Computed values

Hf3Ni2Ge3 [Cmcm] by r2SCAN+rVV10 → total magnetic moment 0.00 μB per formula unit
1212-type Cu<sub>2</sub>YBa<sub>2</sub>TlO<sub>7</sub> by r²SCAN → total magnetic moment 0.00 μB per formula unit
KZr2Ir2Pt2AlAs2 [R-3m] by r²SCAN → total magnetic moment 0.00 μB per formula unit
PuBiRb<sub>2</sub>S<sub>4</sub> [P2/m, No. 10] by r2SCAN+rVV10 → total magnetic moment 0.00 μB per formula unit
orthorhombic cerium gallate [Pnma] by optPBE-vdW → total magnetic moment 1.0 μB per formula unit
Cr<sub>4</sub>Li<sub>3</sub>O<sub>8</sub> [R-3m, No. 166] by r2SCAN+U → total magnetic moment 0.00 μB per formula unit
CeHPo [P-6m2, No. 187] by r²SCAN → total magnetic moment 0.00 μB per formula unit
GaBe<sub>2</sub>Ni<sub>4</sub>Si [P4/mmm, No. 123] by r²SCAN → total magnetic moment 0.00 μB per formula unit
Ta2Nb2V7Ge [P3m1] by r²SCAN → total magnetic moment 0.00 μB per formula unit
Ti<sub>2</sub>Ba<sub>3</sub>O<sub>6</sub> [I4/mmm, No. 139] by r²SCAN → total magnetic moment 0.00 μB per formula unit
CoNbTa [Fmmm, No. 69] by r²SCAN → total magnetic moment 0.00 μB per formula unit
Mn<sub>4</sub>C [Pm-3m, No. 221] by r²SCAN → total magnetic moment 12.29 μB per formula unit
CrGaF<sub>6</sub> [R-3, No. 148] by r²SCAN → total magnetic moment 3.00 μB per formula unit
uvarovite (Cr<sub>2</sub>Ca<sub>3</sub>Si<sub>3</sub>O<sub>12</sub>) by optB88-vdW (remark: in its own antiferromagnetic order) → total magnetic moment 0.00 μB per formula unit
ferrous oxide (FeO) [Amm2, No. 38] by r2SCAN+U → total magnetic moment 0.00 μB per formula unit
Pd<sub>5</sub>MnP [P4/mmm, No. 123] by HSE12 → total magnetic moment 4.77 μB per formula unit
Rh<sub>8</sub>NiSr<sub>7</sub>Te<sub>8</sub>O<sub>48</sub> [P1, No. 1] by HSE (remark: the magnetic order is undecided) → total magnetic moment 10.00 μB per formula unit
ZnCuDySi<sub>2</sub> [I-4m2, No. 119] by r²SCAN (remark: 4f moments left out) → total magnetic moment 0.00 μB per formula unit
defect chalcopyrite zinc thiogallate by HSEsol → total magnetic moment 0.00 μB per formula unit
SnPtBa<sub>2</sub> [Cmcm, No. 63] by r²SCAN → total magnetic moment 0.00 μB per formula unit
titanium(II) sulfide (TiS) [P-6m2, No. 187] by r²SCAN → total magnetic moment 0.00 μB per formula unit
DyNiPtO4 [P-1] by r2SCAN+U (remark: 4f moments left out; the magnetic order is undecided) → total magnetic moment 0.6 μB per formula unit
antiperovskite Er3InN by r²SCAN (remark: 4f moments left out) → total magnetic moment 0.00 μB per formula unit
tetragonal Ag2CdVTe4 [No. 121] by TM (remark: another spin order may be lower) → total magnetic moment 1.00 μB per formula unit